Simulation summary

Nb2V4W5 (space group P-1, triclinic) | DFT (r2SCAN) | interband ε2 (0.5 eV): 107 | interband ε2 (0.75 eV): 54 | interband ε2 (1 eV): 35 | interband ε2 (1.25 eV): 29 | interband ε2 (1.5 eV): 28 | interband ε2 (2 eV): 25
La2Pd4CuSb3 (space group P-4m2, tetragonal) | DFT (r2SCAN) | interband ε2 (3 eV): 10 | interband ε2 (5 eV): 6.9
Ni6ZnGa (space group P4/mmm) | DFT (r2SCAN) | interband ε2 (0.5 eV): 38 | interband ε2 (0.75 eV): 66 | interband ε2 (1 eV): 64 | interband ε2 (1.25 eV): 44 | interband ε2 (1.5 eV): 37 | interband ε2 (2 eV): 22
Sr3RhTi2O9 (space group P-3m1, trigonal) | DFT (r2SCAN) | interband ε2 (3 eV): 2.8 | interband ε2 (5 eV): 7.6